Computed values

lanthanum indium germanide La3In2Ge in P-3m1 by r²SCAN → unit cell volume (Z = 1) 175.3 Å³
Cd2SnO4 in C2/m by HSE → conventional cell volume 191.0 Å³, number of atoms in the cell 14